Computed values

r2SCAN run on CaCo2As2 [No. 139] finished: bulk modulus = 92 GPa
r2SCAN+rVV10 run on TiSe2 [R-3m] finished: bulk modulus = 35 GPa
r2SCAN run on B1 zirconium nitride finished: bulk modulus = 264 GPa [experimental value: bulk modulus = 249 GPa (cubic rocksalt)]
r2SCAN+U run on Ba2ScMoO6 [I4/mmm] finished: bulk modulus = 159 GPa
PBEsol run on K2TlPO4 [No. 44] finished: bulk modulus = 34 GPa
r2SCAN run on Ca9Sb2(BO3)3As [No. 194] finished: bulk modulus = 68 GPa
r2SCAN+rVV10 run on Zn2In2S5 [No. 160] finished: bulk modulus = 63 GPa
r2SCAN run on ErOs2Si2 [No. 139] finished: bulk modulus = 184 GPa
r2SCAN+rVV10 run on WZ indium phosphide finished: bulk modulus = 70 GPa [experimental value: InP (F-43m): bulk modulus = 72.5 GPa]
r2SCAN run on CaCu3Se3 [No. 148] finished: bulk modulus = 56 GPa
AM05 run on LaPdBi [F-43m] finished: bulk modulus = 78 GPa
r2SCAN run on PdPt6Al [P4/mmm] finished: bulk modulus = 248 GPa